Calculated properties

Tl2O2ClI (Pmm2), under biaxial strain of +2.4% in the (001) plane
functional: LDA
density of states within about 0.2 eV of the Fermi level: 0.158 states/eV per atom

WZr3 (Immm)
functional: TPSS
density of states within about 0.2 eV of the Fermi level: 1.079 states/eV per atom
mean Fermi velocity: 3.628 10⁵ m/s

GaMnTa (I4mm)
functional: HSE06
density of states within about 0.2 eV of the Fermi level: 0.465 states/eV per atom
spin polarisation near the Fermi level: -8.89 %
largest spin moment on one atom: 3.091 μB

MnCoS2 (P-4m2)
functional: TM
density of states within about 0.2 eV of the Fermi level: 0.664 states/eV per atom
mean Fermi velocity: 2.199 10⁵ m/s

InZnSc2 (Fm-3m), using the Sc2ZnAl cell parameters
functional: HSE06
density of states within about 0.2 eV of the Fermi level: 0.496 states/eV per atom
mean Fermi velocity: 4.211 10⁵ m/s

Zn3SSe2 (Immm)
functional: PBEsol+D3(BJ)
density of states within about 0.2 eV of the Fermi level: 0.286 states/eV per atom

Zr4CN3 (Pm-3m)
functional: LDA (VWN)
density of states within about 0.2 eV of the Fermi level: 0.295 states/eV per atom

CoCuO4 (Cmmm)
functional: LDA
density of states within about 0.2 eV of the Fermi level: 0.839 states/eV per atom
spin polarisation near the Fermi level: -3.17 %
largest spin moment on one atom: 0.812 μB

Al2Zr2Sc4SiC (I4/mmm), -1.2% uniaxial strain parallel to [100]
functional: PBEsol
density of states within about 0.2 eV of the Fermi level: 0.469 states/eV per atom
energy relative to the unstrained cell: 1.122 meV/atom
uniaxial stress, positive in tension: -1.425 GPa

1T-PdSe2 (P-3m1), +2.4% uniaxial strain parallel to [0001]
functional: r2SCAN
density of states within about 0.2 eV of the Fermi level: 0.364 states/eV per atom
mean Fermi velocity: 4.685 10⁵ m/s
energy relative to the unstrained cell: 1.033 meV/atom
uniaxial stress, positive in tension: 0.586 GPa

RuFe3Cd4 (P4/mmm)
functional: LDA
density of states within about 0.2 eV of the Fermi level: 0.914 states/eV per atom
spin polarisation near the Fermi level: -62.10 %
largest spin moment on one atom: 2.475 μB

NbW (Pm-3m)
functional: PBEsol
density of states within about 0.2 eV of the Fermi level: 0.592 states/eV per atom
mean Fermi velocity: 8.177 10⁵ m/s
Drude plasma energy (mean over directions): 8.363 eV
resistivity times mean free path, ρλ (mean over directions): 6.645 10⁻¹⁶ Ω m²
energy relative to the Cmmm structure: 8.50 meV/atom

ZnHf3O (Cmcm), (110) facet, 6.4-Å-thick slab
functional: vdW-DF3-opt1
density of states within about 0.2 eV of the Fermi level: 1.025 states/eV per atom

Al11Cu (C2/m), (100) facet, 14.5-Å-thick slab
functional: N12
density of states within about 0.2 eV of the Fermi level: 0.439 states/eV per atom

Pd2WNb (Pmmm)
functional: HSE06
density of states within about 0.2 eV of the Fermi level: 0.458 states/eV per atom

Ba2IrPtS6 (Fm-3m)
functional: LDA
remark: doubtful
density of states within about 0.2 eV of the Fermi level: 1.294 states/eV per atom